Calculated properties

We ran r2SCAN on Ag3FeP2O8 in #12 and found that its magnetic moment per formula unit is 0.00 μB. When L12 ScGa3 in #221 is calculated with r2SCAN, the total magnetic moment is 0.00 μB/formula unit. When MnPtBi in #216 is calculated with r2SCAN, the magnetic moment per formula unit is 4.27 μB. We ran r2SCAN on LiYGe in Pnma and found that its net magnetic moment is 0.00 μB per formula unit. We ran BLYP on LaCoSiP in P4/nmm and found that its magnetic moment is 0.34 μB per formula unit. We ran r2SCAN on VNbO4 in Pc (remark: another spin order may be lower) and found that its net magnetic moment is 2.00 μB per formula unit. We ran HSE12s on MoW5Co2 in #115 (remark: another spin order may be lower) and found that its magnetic moment per formula unit is 5.95 μB. We ran HSE06 on CaAs2O6 in #60 and found that its net moment per formula unit is 0.00 μB. When BaMnSe2 in #14 is calculated with r2SCAN+rVV10, the net magnetic moment is 0.00 μB per formula unit. We ran HSE06 on V6AlSn in Pm-3 (remark: other calculations of this phase find no net moment) and found that its magnetic moment is 2.75 μB/formula unit. We ran r2SCAN on BaCuS2 in #14 and found that its magnetic moment per formula unit is 0.00 μB. When RhVS4 in Pca21 is calculated with r2SCAN+rVV10, the total magnetic moment per formula unit is 0.00 μB. We ran PBEsol on Ca2CuAgNiO2S2 in #119 and found that its net moment is 0.32 μB/formula unit. When Co2Ni3 in #12 is calculated with r2SCAN+rVV10, the magnetic moment is 5.90 μB/formula unit. When RbHgF3 in #194 is calculated with r2SCAN+rVV10, the magnetic moment is 0.00 μB per formula unit. When FeGeN2 in #194 is calculated with r2SCAN (remark: another spin order may be lower), the magnetic moment is 2.12 μB/formula unit.